Calculated properties

Crystal & Symmetry & Theory & Remark & Result \\
\hline
Ni3Pt4Cu & P4/mmm & r2SCAN & doubtful & bulk elastic modulus 228 GPa \\
Mg2MnSe3 & No. 44 & r2SCAN+rVV10 and HSE06 & - & maximum e33 over all directions 0.24 C/m²; largest longitudinal piezoelectric modulus d 5.2 pC/N; maximum shear piezoelectric coefficient d 9.2 pC/N; magnitude of dh 0.1 pC/N; maximum longitudinal piezoelectric voltage coefficient 81.2 mV m/N; largest squared electromechanical coupling coefficient for thickness vibration 1.1 % \\
BaCa2Mg2Sn2 & R-3m & r2SCAN & - & N(EF) 0.20 per eV per atom \\
NaMoO3 & Pnma & r2SCAN & - & density 4.90 g/cm³; decomposition energy ΔEd (compound minus competing phases) 6 meV atom⁻¹; atomization energy per atom 5.24 eV atom⁻¹; density of states at the Fermi energy 0.23 per eV per atom \\
BaInSi & Imma & r2SCAN & - & Ba 5p orbital occupancy per atom 6.0; mean energy of the filled barium 5p states measured from the Fermi level -13.80 eV; In 5s orbital occupancy per atom 1.3; mean energy of the filled indium 5s states measured from the Fermi level -5.65 eV; In 5p orbital occupancy per atom 2.4; mean energy of the filled indium 5p states measured from the Fermi level -2.41 eV \\
Ga4S4TeSe & No. 44 & r2SCAN & - & electron band mass 0.45 m0 \\
Zr3In & No. 221 & r2SCAN, from the Fermi surface & - & ⟨ħω_p⟩ 3.81 eV \\
CaIn(BO3)2 & No. 148 & HSE06 & - & theoretical bandgap energy 0.00 eV \\